Within DFT (PBEsol), Au2MnGeS4 in I-4 is found to have a total magnetic moment per formula unit of 0.00 μB.
Rh6GeBiAs3 in P-6m2 was studied in r2SCAN meta-GGA, where its total magnetic moment per formula unit equals 0.00 μB.
Ba4CoNbO8 in Cmmm was studied in r2SCAN meta-GGA, where its total magnetic moment per formula unit equals 0.00 μB.
Within HSE12s, ZrMnZn4 in F-43m is found to have a total magnetic moment per formula unit of 2.65 μB.
Within DFT (PBEsol), Li2CuAl in Pmmm is found to have a total magnetic moment per formula unit of 0.00 μB.
hexagonal NiSe in P63/mmc was studied in r2SCAN meta-GGA, where its total magnetic moment per formula unit equals 0.00 μB.
Within PBE+U, Ca3Ni2O5 in Cm (remark: another spin order may be lower) is found to have a total magnetic moment per formula unit of 3.14 μB.
Within r2SCAN+U, SrLa2MnO6 in Pc is found to have a total magnetic moment per formula unit of 0.00 μB.
Cu2In2SiS6 in Cc was studied in r2SCAN+rVV10, where its total magnetic moment per formula unit equals 0.00 μB.
Within r2SCAN meta-GGA, Mg14CdZnO16 in P4/mmm is found to have a total magnetic moment per formula unit of 0.00 μB.
CsNpTeSe in R3m was studied in r2SCAN+rVV10, where its total magnetic moment per formula unit equals 0.00 μB.
Er2ScInO in P4/mmm was studied in PBEsol+SOC (remark: another spin order may be lower), where its total magnetic moment per formula unit equals 4.38 μB.